La3Ru in Cmcm, no. 63
functional: r2SCAN
La 5d electron count per atom (filled states): 2.2
occupied La 5d band centre relative to EF: -1.53 eV
La 4f electron count per atom (filled states): 0.2
occupied La 4f band centre relative to EF: -1.50 eV
Ru 4d electron count per atom (filled states): 7.4
occupied Ru 4d band centre relative to EF: -2.12 eV

Fr2C2O4·H2O in C2/c, no. 15
functional: r2SCAN
volume per atom: 17.4 Å^3/atom

Ru4RhGa5 in P4/mmm
functional: r2SCAN
bulk modulus: 223 GPa

MgZnSe2 in Pmn21, no. 31, Mg vacancy
functional: r2SCAN+rVV10 with HSE06 band edges
no-phonon line energy for electron trapping by the defect in charge state -1: 1.45 eV
E_rel (e⁻ capture at q = -1): 0.45 eV
average vibrational quantum for electron capture by a centre of charge -1: 27 meV
S (Huang–Rhys, lower bound) for e⁻ capture at q = -1: 16.6
classical barrier for nonradiative electron capture in the -1 charge state: 0.56 eV
peak emission energy Eem for electron capture at charge -1 (if radiative): 1.00 eV